First-principles data

| Compound | Symmetry | Functional | Result |
|---|---|---|---|
| Pt5Cu3 | Cmmm | EAM (force field) | arithmetic mean of the Voigt and Reuss shear moduli 62.58 GPa; Young's modulus (Voigt–Reuss–Hill average) 171.9 GPa; polycrystalline Poisson's ratio ν (Hill average) 0.373; polycrystalline longitudinal elastic wave velocity v_l 4.134 km/s; polycrystalline transverse sound velocity 1.860 km/s; Debye temperature from elastic constants 263.1 K |
| CuPuSe3Sr | Cmcm | r²SCAN+rVV10 | net magnetic moment μ 0.8 μB per atom |